Si0.5Ge0.5/Si(111) heterojunction with Pb on an interfacial Ge or Si site, 0.65×10¹⁴/cm² by DFT (r2SCAN) (remark: the alloy is an ordered stand-in) -> energy of segregation from the silicon interior to the interface -0.04 eV, segregation energy E_seg from the Si0.5Ge0.5 interior -0.11 eV, change in ΔEv and ΔEc (Si0.5Ge0.5 − Si) 0.00 eV
carbon replacing germanium or silicon at the interface between the Ge layer and the Si0.25Ge0.75(001) substrate, 1.59×10¹⁴/cm² by hybrid DFT (HSE06) (remark: the alloy is an ordered stand-in) -> segregation energy E_seg from the Si0.25Ge0.75 interior -0.02 eV, energy of segregation from the germanium interior to the interface -0.13 eV, partition energy ΔE (in Ge − in Si0.25Ge0.75) 0.11 eV, change in band lineup (Ge minus Si0.25Ge0.75) -0.01 eV
Zn-for-Ga substitution at the TiN(111)/GaN(10-10) interface, 3.03×10¹⁴/cm² by hybrid DFT (HSE06) (remark: the reference site may not be converged; a lone dopant may differ; an idealized interface; the same calculation in r2SCAN failed its lab check on Si and Ge) -> segregation energy E_seg from the GaN interior -2.00 eV
interfacial carbon impurity on silicon lattice sites, epitaxial NiSi2(111) on Si(111), type A, 1.95×10¹⁴/cm² by hybrid DFT (HSE06) (remark: another sort of site lies lower; a lone dopant may differ; an idealized interface; the same calculation in r2SCAN failed its lab check) -> energy of segregation from the silicon interior to the interface -0.11 eV, segregation energy E_seg from the NiSi2 interior -2.28 eV, ΔE for impurity transfer (bulk Si → bulk NiSi2) 2.17 eV, change in electron barrier height upon doping 0.09 eV
N_Si substitutional impurity at the NiSi(010)∥Si(001) interface, 1.69×10¹⁴/cm² by DFT (r2SCAN) (remark: another sort of site lies lower; a nearly equal site gives another shift; a lone dopant may differ; an idealized interface; this method failed its lab check) -> energy of segregation from the silicon interior to the interface -1.93 eV, segregation energy E_seg from the NiSi interior -3.27 eV, ΔE for impurity transfer (bulk Si → bulk NiSi) 1.34 eV, change in electron barrier height upon doping 0.11 eV